First-principles data

HgSb2F12 [No. 2] by r2SCAN+SOC -> valence-band spin splitting Δv 0.00 meV, spin-splitting coefficient αVB 0.00 eV Å, spin-splitting energy ΔE (CB) 0.00 meV, k-linear conduction-band spin-splitting coefficient 0.00 eV Å
LiMoO2(PO4) [No. 14] by r2SCAN+SOC -> valence-band spin splitting Δv 0.00 meV, spin-splitting coefficient αVB 0.00 eV Å, spin-splitting energy ΔE (CB) 0.00 meV, k-linear conduction-band spin-splitting coefficient 0.00 eV Å
Ba2CdBr6 [No. 14] by r2SCAN+SOC -> valence-band spin splitting Δv 0.00 meV, spin-splitting coefficient αVB 0.00 eV Å, spin-splitting energy ΔE (CB) 0.00 meV, k-linear conduction-band spin-splitting coefficient 0.00 eV Å
Sr7Ir4O15 [No. 4] by r2SCAN+SOC -> valence-band spin splitting Δv 21 meV, spin-splitting coefficient αVB 0.14 eV Å, spin-splitting energy ΔE (CB) 3 meV, k-linear conduction-band spin-splitting coefficient 0.08 eV Å
C3H7N3O4S [P21/c] by r2SCAN+SOC -> valence-band spin splitting Δv 0.00 meV, spin-splitting coefficient αVB 0.00 eV Å, spin-splitting energy ΔE (CB) 0.00 meV, k-linear conduction-band spin-splitting coefficient 0.00 eV Å
AgC3O4N [No. 61] by r2SCAN+SOC -> valence-band spin splitting Δv 0.00 meV, spin-splitting coefficient αVB 0.00 eV Å, spin-splitting energy ΔE (CB) 0.00 meV, k-linear conduction-band spin-splitting coefficient 0.00 eV Å
K3AlSb2 [No. 72] by r2SCAN+SOC -> valence-band spin splitting Δv 0.00 meV, spin-splitting coefficient αVB 0.00 eV Å, spin-splitting energy ΔE (CB) 0.00 meV, k-linear conduction-band spin-splitting coefficient 0.00 eV Å
Cs3Ba4(CO3)3F5 [No. 186] by r2SCAN+SOC -> valence-band spin splitting Δv 0.00 meV, spin-splitting energy ΔE (CB) 0.00 meV
double perovskite LiLa2SbO6 by r2SCAN+SOC -> valence-band spin splitting Δv 0.00 meV, spin-splitting coefficient αVB 0.00 eV Å, spin-splitting energy ΔE (CB) 0.00 meV, k-linear conduction-band spin-splitting coefficient 0.00 eV Å
KIn4I5 [I4/m] by r2SCAN+SOC -> valence-band spin splitting Δv 0.00 meV, spin-splitting coefficient αVB 0.00 eV Å, spin-splitting energy ΔE (CB) 0.00 meV, k-linear conduction-band spin-splitting coefficient 0.00 eV Å
SrAl2Te4 [No. 97] by r2SCAN+SOC -> valence-band spin splitting Δv 0.00 meV, spin-splitting coefficient αVB 0.07 eV Å, spin-splitting energy ΔE (CB) 0.00 meV
CoAu3(NH3)6(CN)6·2H2O [P-1] by r2SCAN+SOC -> valence-band spin splitting Δv 0.00 meV, spin-splitting coefficient αVB 0.00 eV Å, spin-splitting energy ΔE (CB) 0.00 meV, k-linear conduction-band spin-splitting coefficient 0.00 eV Å
Ca4CdO5 [I4/m] by r2SCAN+SOC -> valence-band spin splitting Δv 0.00 meV, spin-splitting coefficient αVB 0.00 eV Å, spin-splitting energy ΔE (CB) 0.00 meV, k-linear conduction-band spin-splitting coefficient 0.00 eV Å
Sr5ZnGa6S15 [No. 40] by r2SCAN+SOC -> valence-band spin splitting Δv 0.00 meV, spin-splitting coefficient αVB 0.10 eV Å, spin-splitting energy ΔE (CB) 0.00 meV
Cr2Ta2O11 [R-3m] by r2SCAN+SOC -> valence-band spin splitting Δv 0.00 meV, spin-splitting coefficient αVB 0.00 eV Å, spin-splitting energy ΔE (CB) 0.00 meV, k-linear conduction-band spin-splitting coefficient 0.00 eV Å
LiSiB6 [No. 64] by r2SCAN+SOC -> valence-band spin splitting Δv 0.00 meV, spin-splitting coefficient αVB 0.00 eV Å, spin-splitting energy ΔE (CB) 0.00 meV, k-linear conduction-band spin-splitting coefficient 0.00 eV Å
C15H18ClF2NO [No. 5] by r2SCAN+SOC -> valence-band spin splitting Δv 16 meV, spin-splitting energy ΔE (CB) 0.00 meV
TlCaI3 [No. 63] by r2SCAN+SOC -> valence-band spin splitting Δv 0.00 meV, spin-splitting coefficient αVB 0.00 eV Å, spin-splitting energy ΔE (CB) 0.00 meV, k-linear conduction-band spin-splitting coefficient 0.00 eV Å
CsK2TaO4 [No. 121] by r2SCAN+SOC -> valence-band spin splitting Δv 0.00 meV, spin-splitting energy ΔE (CB) 0.00 meV
CdZnO2 [No. 33] by r2SCAN+SOC -> valence-band spin splitting Δv 0.00 meV, spin-splitting coefficient αVB 0.08 eV Å, spin-splitting energy ΔE (CB) 0.00 meV
Cs2PbZn2Te4 [No. 12] by r2SCAN+SOC -> valence-band spin splitting Δv 0.00 meV, spin-splitting coefficient αVB 0.00 eV Å, spin-splitting energy ΔE (CB) 0.00 meV, k-linear conduction-band spin-splitting coefficient 0.00 eV Å
Ag2ZrCl6 [No. 148] by r2SCAN+SOC -> valence-band spin splitting Δv 0.00 meV, spin-splitting coefficient αVB 0.00 eV Å, spin-splitting energy ΔE (CB) 0.00 meV, k-linear conduction-band spin-splitting coefficient 0.00 eV Å
CaLaAuSe3 [No. 63] by r2SCAN+SOC -> valence-band spin splitting Δv 0.00 meV, spin-splitting coefficient αVB 0.00 eV Å, spin-splitting energy ΔE (CB) 0.00 meV, k-linear conduction-band spin-splitting coefficient 0.00 eV Å
CsOH [P21/m] by r2SCAN+SOC -> valence-band spin splitting Δv 0.00 meV, spin-splitting coefficient αVB 0.00 eV Å, spin-splitting energy ΔE (CB) 0.00 meV, k-linear conduction-band spin-splitting coefficient 0.00 eV Å
RbKNaBr3 [No. 11] by r2SCAN+SOC -> valence-band spin splitting Δv 0.00 meV, spin-splitting coefficient αVB 0.00 eV Å, spin-splitting energy ΔE (CB) 0.00 meV, k-linear conduction-band spin-splitting coefficient 0.00 eV Å
Ba3SrCa2Te6 [No. 12] by r2SCAN+SOC -> valence-band spin splitting Δv 0.00 meV, spin-splitting coefficient αVB 0.00 eV Å, spin-splitting energy ΔE (CB) 0.00 meV, k-linear conduction-band spin-splitting coefficient 0.00 eV Å
C6H18F4O2P2Si [No. 14] by r2SCAN+SOC -> valence-band spin splitting Δv 0.00 meV, spin-splitting coefficient αVB 0.00 eV Å, spin-splitting energy ΔE (CB) 0.00 meV, k-linear conduction-band spin-splitting coefficient 0.00 eV Å
C18H12Br2N2Pd [No. 2] by r2SCAN+SOC -> valence-band spin splitting Δv 0.00 meV, spin-splitting coefficient αVB 0.00 eV Å, spin-splitting energy ΔE (CB) 0.00 meV, k-linear conduction-band spin-splitting coefficient 0.00 eV Å
C4H5ON2I [No. 2] by r2SCAN+SOC -> valence-band spin splitting Δv 0.00 meV, spin-splitting coefficient αVB 0.00 eV Å, spin-splitting energy ΔE (CB) 0.00 meV, k-linear conduction-band spin-splitting coefficient 0.00 eV Å
PON9 [No. 14] by r2SCAN+SOC -> valence-band spin splitting Δv 0.00 meV, spin-splitting coefficient αVB 0.00 eV Å, spin-splitting energy ΔE (CB) 0.00 meV, k-linear conduction-band spin-splitting coefficient 0.00 eV Å
C10H8N2O4Zn [No. 2] by r2SCAN+SOC -> valence-band spin splitting Δv 0.00 meV, spin-splitting coefficient αVB 0.00 eV Å, spin-splitting energy ΔE (CB) 0.00 meV, k-linear conduction-band spin-splitting coefficient 0.00 eV Å
LaAg5Cl8 [No. 82] by r2SCAN+SOC -> valence-band spin splitting Δv 23 meV, spin-splitting energy ΔE (CB) 0.00 meV